{"formula": "Hg5As2I4", "sg": "Cc", "xc": "r²SCAN+rVV10", "crystallographic density D_x [g/cc]": 7.23, "signed distance to the hull of all other phases (positive above) [meV atom⁻¹]": 15, "cohesive energy E_c [eV/atom]": 1.64}
{"formula": "TbNbRu2", "sg": "Fm-3m", "xc": "DFT-r2SCAN", "crystallographic density D_x [g/cc]": 10.83, "signed distance to the hull of all other phases (positive above) [meV atom⁻¹]": 68, "density of states at the Fermi level [per eV per atom]": 0.19}
{"formula": "NaPbCl3", "sg": "R-3", "xc": "r²SCAN+rVV10", "crystallographic density D_x [g/cc]": 3.96, "signed distance to the hull of all other phases (positive above) [meV atom⁻¹]": 52, "cohesive energy E_c [eV/atom]": 3.32}
{"formula": "NaSrP", "sg": "P63/mmc", "xc": "DFT-PBEsol", "crystallographic density D_x [g/cc]": 3.20}